AgGaP₂Se₆ (space group No. 163), O dopant on a Se site, in the growth that favours it most by r²SCAN+rVV10 with HSE06 band edges -> energy of defect formation with the Fermi level at the gap centre 0.96 eV
CsLiSe (space group No. 187) by PBEsol+D3 -> electron effective mass 0.35 m0
Al₃Pd₄ (space group No. 71) by DFT-PBEsol -> average DOS within approximately ±0.2 eV of the Fermi level 0.360 states/eV per atom
AgBaF₆In (space group No. 149) by DFT-r2SCAN -> NLO coefficient d_powder 0.19 pm/V, maximum SHG coefficient d for parallel pump and harmonic polarizations 0.28 pm/V, Miller coefficient 0.104 pm/V
GaScZn₁₁ (space group No. 12) by DFT-r2SCAN -> ΔE_f -0.14 eV atom⁻¹
In2GeS4 (space group Pnma) by DFT-r2SCAN -> Frohlich constant for electrons 0.702, polaronic binding energy of a conduction electron 24 meV, electron polaron mass 0.32 m0, hole Fröhlich parameter α_h 1.17, polaron binding energy for holes 40 meV, m* (hole polaron) 0.93 m0
Li₆NbO₆Tl (space group No. 166) by DFT-r2SCAN -> r2SCAN E_g w/o SOC 3.91 eV
S₂V (space group No. 166), on the lattice of TaS2 by r²SCAN+rVV10 -> average DOS within approximately ±0.2 eV of the Fermi level 0.341 states/eV per atom, Fermi velocity averaged over the Fermi surface 1.214 10⁵ m/s, spin polarization P close to the Fermi level 96.52 %, largest atomic spin magnetic moment 1.180 Bohr magnetons
Fd-3m LiGa(100) on Pm-3m Ca3SnO(100) by r²SCAN+rVV10 with HSE06 band edges (remark: this method failed a lab check: a barrier's change between two metals on one substrate) -> Φ_Bn 0.70 eV, Φ_Bp -0.46 eV
Li4Ta3NbO12 (space group R3), Li migration by the vacancy mechanism, charge: 1, path: the easiest by HSE06 on a learned potential's paths -> migration energy ΔE_m 1.22 eV
CCoSiTh (space group No. 129) by DFT-r2SCAN -> average QTAIM atomic volume of Th 19.8 Å³, average QTAIM atomic volume of Co 13.9 Å³, average QTAIM atomic volume of Si 10.8 Å³, average QTAIM atomic volume of C 16.3 Å³
KFeS2 (space group C2/c) by r²SCAN+SOC -> anisotropy energy E_ani 0.028 meV per magnetic atom
amorphous SiYAlON (21.8 at.% Si, 13.9 at.% Y, 1.9 at.% Al, 53.1 at.% O and 9.4 at.% N) by r²SCAN+rVV10 (remark: a learned potential made the glass) -> mean Born effective charge (BEC) on aluminum atoms 2.69 e, mean Born effective charge (BEC) on nitrogen atoms -2.26 e, mean Born effective charge (BEC) on oxygen atoms -1.95 e, mean Born effective charge (BEC) on silicon atoms 3.19 e, mean Born effective charge (BEC) on yttrium atoms 3.66 e
S₃SnSr₂ (space group No. 15) by r²SCAN+rVV10 -> formation energy relative to the convex hull 43 meV/atom, cohesive energy 4.56 eV atom⁻¹, D_calc 4.06 g/cm3, ΔH_f (incl. SOC) -1.791 eV atom⁻¹
berthierite (FeS₄Sb₂) by r²SCAN+rVV10 -> cohesive energy per atom 3.62 eV atom⁻¹
monolayer WS₂ stacked on monolayer SnSe₂ by r²SCAN+rVV10 with HSE06 band edges -> conduction band offset of WS₂ with respect to SnSe₂ 1.23 eV
Pb₃SeTe₃Zn (space group No. 38) by HLE16 (remark: doubtful) -> hole conductivity effective mass (directional harmonic mean) 0.579 m0
GaMoSb (space group No. 107) by PET-OMAD-S (machine-learned potential) -> elastic tensor component C44 112.0 GPa, Poisson's ratio (Hill) 0.208, isotropic aggregate V_P 5.559 km s⁻¹, isotropic aggregate V_S 3.375 km s⁻¹, Debye temperature from elastic constants 432.4 K
Cs₅InP₄Se₁₂ (space group No. 84) by r²SCAN+rVV10 -> In-site V_zz -7.64 ×10²¹ V/m², In quadrupolar asymmetry parameter η_Q 0.24, In quadrupolar coupling magnitude 143 MHz, highest nuclear quadrupole resonance frequency of indium 23.7 MHz
Br₅LaNaRb (space group No. 15) by r²SCAN+rVV10 -> number of electrons in occupied 4p states per Rb atom 6.0, Rb 4p-band center vs. VBM (occupied states) -9.01 eV, number of electrons in occupied 5d states per La atom 1.6, number of electrons in occupied 4f states per La atom 0.2, La 4f-band center vs. VBM (occupied states) -0.66 eV, number of electrons in occupied 4p states per Br atom 5.5
BaAu2BiP (space group P21/m) by r²SCAN+rVV10 -> CIELAB lightness L* 73, CIE 1976 a* coordinate -4, CIELAB b* 0.00, chroma (C*_ab) 4
CePt₄ (space group No. 139) by LDA+SOC -> average DOS within approximately ±0.4 eV of the Fermi level 1.447 states/eV per atom
K2HgO2 (space group I4/mmm), (101) surface, ending in K over O, from the bulk band edges by DFT-r2SCAN -> surface ionization potential (IP) 3.43 eV
Ag₃CuS₂ (space group No. 88), negative charge carriers (e⁻) by r²SCAN+SOC -> Seebeck coefficient S at room temperature and doping concentration 1e+18 cm⁻³ -454 uV/K, Seebeck coefficient S at room temperature and doping concentration 1e+19 cm⁻³ -271 uV/K, Seebeck coefficient S at room temperature and doping concentration 1e+20 cm⁻³ -137 uV/K, Seebeck coefficient S at room temperature and doping concentration 1e+21 cm⁻³ -32 uV/K